Compound; Symmetry; Method; Result
Hf3TeBr7; Cm; hybrid DFT (HSE06); size of the largest magnetic moment inside any hafnium atomic sphere 0.38 μB
Fe₂LaBa₃O₉; P3̄m1; hybrid DFT (HSE06); size of the largest magnetic moment inside any iron atomic sphere 3.29 μB